Compound, Space group, Method, Remark, Result
Ti2MoAu, P4/mmm, DFT (r2SCAN), -, volume of the unit cell 64.95 Å³; number of atoms in the cell 4
Rb2AuF, R-3m, GAM, -, unit cell volume (hexagonal axes) 394.0 Å³; number of atoms in the cell 12
Sc3Zr3In, P6_3/m, DFT (r2SCAN), -, cell volume 329.0 Å³; number of atoms in the cell 14
NbCoCu4, F-43m, DFT (PBEsol), -, cell volume 290.8 Å³; number of formula units Z 4
Ga2B2AsBi3, C2, SevenNet-0 (machine-learned potential), doubtful: it relaxed to a cell whose proportions differ from the given one's by over 8%, cell volume (Z = 2) 381.0 Å³
Ga5B3P8, R3m, DFT (PBEsol), -, "unit cell volume (hexagonal axes, Z = 3) 805.2 Å³"
GaAlSbAs, Cm, PET-MAD-S 1.6 (machine-learned potential), -, volume of the conventional unit cell 206.7 Å³; number of formula units Z 2; volume per atom 25.84 Å³
CuCo3O5, P3m1, r²SCAN+U, -, volume of the unit cell 92.16 Å³; number of atoms in the cell 9; volume per atom 10.24 Å³
YCd3, Fm-3m, DFT (r2SCAN), -, volume of the unit cell (Z = 4) 362.5 Å³; volume per atom 22.66 Å³
Ba2CuAu, P6_3/mmc, DFT (LDA), -, conventional cell volume (Z = 2) 275.2 Å³
MgCdTe2, Cm, PET-OMat-S (machine-learned potential), -, unit cell volume 1133 Å³; number of formula units Z 8
LiGeSbSe3, P1, r²SCAN+rVV10, -, conventional cell volume 140.0 Å³; number of formula units Z 1; volume per atom 23.34 Å³
Co4Zn3Ge3, C222, DFT (r2SCAN), -, unit cell volume 539.2 Å³; number of formula units Z 4
GeSn3O4, P4/mmm, DFT (PBE), -, cell volume V 129.2 Å³; number of formula units Z 1
La2Ni8SiGe, Immm, HISS, -, volume of the unit cell 340.7 Å³; number of formula units Z 2
Au3Tl2Te2, C2/m, r²SCAN+rVV10, -, volume of the conventional unit cell (28 atoms) 781.2 Å³
YCoH6, R-3m, GAM, -, "cell volume V (hexagonal axes, Z = 3) 183.3 Å³"
In2Ti2O7, Pnma, DFT (r2SCAN), -, cell volume V 492.4 Å³; number of atoms in the cell 44; volume per atom 11.19 Å³
Ba2Pt2Zn, R-3m, r²SCAN+rVV10, -, unit-cell volume (hexagonal axes) 494.3 Å³; number of atoms in the cell 15
MgZn4SeTe4, Imm2, MACE-MPA-0 (machine-learned potential), -, cell volume 589.7 Å³; number of formula units Z 2
PbSiP2, P3m1, RPBE+D3, -, unit cell volume (4 atoms) 106.3 Å³
Ra2Na3AgSi2S8, P2, PET-MAD-S 1.6 (machine-learned potential), -, unit-cell volume 403.9 Å³; number of formula units Z 1
B2 ScCu, Pm-3m, DFT (r2SCAN), -, conventional cell volume 33.98 Å³; number of atoms in the cell 2; volume per atom 16.99 Å³
Nb13In2, P-1, DFT (r2SCAN), -, volume of the conventional unit cell (Z = 1) 276.6 Å³; volume per atom 18.44 Å³
HfCr3N4, Pm-3m, MACE-MPA-0 (machine-learned potential), not the ground state, volume of the conventional unit cell (8 atoms) 77.86 Å³
FeGaIn, Pmmm, DFT (r2SCAN), doubtful, conventional cell volume 54.14 Å³; number of formula units Z 1
TiNbMoSi6, P2, WC, -, volume of the conventional unit cell (Z = 1) 125.3 Å³
Al4AsS3, I4/mmm, DFT (PBEsol), -, cell volume (Z = 2) 272.6 Å³
CoAl2O4 (cobalt(II) aluminate), P4_122, r²SCAN+U+rVV10, -, unit cell volume (28 atoms) 262.6 Å³; volume per atom 9.380 Å³
In2AsN, P-4m2, BLYP, -, conventional cell volume 94.66 Å³; number of atoms in the cell 4
CaAg3F6, Cmmm, DFT (r2SCAN), -, unit cell volume (20 atoms) 315.2 Å³
ZrNb2W, P4/mmm, PET-OMat-S (machine-learned potential), -, unit-cell volume (Z = 1) 75.46 Å³